| formula | symmetry | theory | result |
|---|---|---|---|
| hexagonal HfCo₃B₂ | P6/mmm, hexagonal | r²SCAN | unit cell volume (6 atoms) 60.12 Å³ |
| tetragonal CdCN₂ | I4̄2d, tetragonal | GGA-PBEsol | unit-cell volume (32 atoms) 532.0 Å³ |